Simulation summary

Calculations on hexagonal SmZn5 [P6/mmm] with DFT (PBE) (remark: 4f moments left out) yield a total spin moment of 0.00 μB/formula unit.